Computed values

[r2SCAN+rVV10] Y5C2I9 (space group P21/c, #14): mean Bader basin volume (Y) = 15.8 Å³, mean Bader basin volume (C) = 16.5 Å³, mean Bader basin volume (I) = 47.3 Å³
[DFT-r2SCAN] YbBO2(OH) (space group P21/c, #14): mean Bader basin volume (Yb) = 15.2 Å³, mean Bader basin volume (H) = 1.3 Å³, mean Bader basin volume (B) = 1.6 Å³, mean Bader basin volume (O) = 15.4 Å³
[DFT-r2SCAN] Ca2SiS4 (space group Ama2): mean Bader basin volume (Ca) = 14.1 Å³, mean Bader basin volume (Si) = 5.5 Å³, mean Bader basin volume (S) = 31.3 Å³
[DFT-r2SCAN] Ni3Cu4Zn (space group C2/m): mean Bader basin volume (Ni) = 11.4 Å³, mean Bader basin volume (Cu) = 11.1 Å³, mean Bader basin volume (Zn) = 11.1 Å³
[r2SCAN+rVV10] BaNiGa (space group C2/m): mean Bader basin volume (Ba) = 36.4 Å³, mean Bader basin volume (Ni) = 16.1 Å³, mean Bader basin volume (Ga) = 27.0 Å³
[r2SCAN+rVV10] SrCdGeSe4 (space group Ama2): mean Bader basin volume (Sr) = 19.9 Å³, mean Bader basin volume (Cd) = 21.0 Å³, mean Bader basin volume (Ge) = 14.9 Å³, mean Bader basin volume (Se) = 34.0 Å³
[DFT-r2SCAN] LiGeVO5 (space group P21/m, #11): mean Bader basin volume (Li) = 3.0 Å³, mean Bader basin volume (Ge) = 7.7 Å³, mean Bader basin volume (V) = 7.0 Å³, mean Bader basin volume (O) = 15.6 Å³
[r2SCAN+U] SrCu3Pd4O12 (space group Im-3): mean Bader basin volume (Sr) = 14.0 Å³, mean Bader basin volume (Cu) = 9.5 Å³, mean Bader basin volume (Pd) = 10.8 Å³, mean Bader basin volume (O) = 10.4 Å³
[DFT-r2SCAN] CrNi5Zn4 (space group P4/mmm, #123): mean Bader basin volume (Cr) = 10.8 Å³, mean Bader basin volume (Ni) = 12.2 Å³, mean Bader basin volume (Zn) = 11.1 Å³
[r2SCAN+rVV10] GdHBrCl (space group P-3m1, #164): mean Bader basin volume (Gd) = 15.5 Å³, mean Bader basin volume (H) = 7.3 Å³, mean Bader basin volume (Br) = 33.0 Å³, mean Bader basin volume (Cl) = 29.2 Å³
[DFT-r2SCAN] PdCuP (space group F-43m, #216): mean Bader basin volume (Pd) = 16.9 Å³, mean Bader basin volume (Cu) = 11.7 Å³, mean Bader basin volume (P) = 15.0 Å³
[r2SCAN+rVV10] CaC18 (space group P-62m): mean Bader basin volume (Ca) = 16.1 Å³, mean Bader basin volume (C) = 8.9 Å³
[DFT-r2SCAN] Zr4Cu2S (space group C2/m, #12): mean Bader basin volume (Zr) = 17.3 Å³, mean Bader basin volume (Cu) = 21.1 Å³, mean Bader basin volume (S) = 20.6 Å³
[DFT-r2SCAN] HfZr5Rh6 (space group C2/m, #12): mean Bader basin volume (Hf) = 12.6 Å³, mean Bader basin volume (Zr) = 13.8 Å³, mean Bader basin volume (Rh) = 22.3 Å³
[DFT-r2SCAN] TiFe4Si2 (space group P42/mnm, #136): mean Bader basin volume (Ti) = 10.8 Å³, mean Bader basin volume (Fe) = 11.7 Å³, mean Bader basin volume (Si) = 15.6 Å³
[DFT-r2SCAN] Ba8CuSi16 (space group Pm): mean Bader basin volume (Ba) = 29.0 Å³, mean Bader basin volume (Cu) = 19.7 Å³, mean Bader basin volume (Si) = 29.3 Å³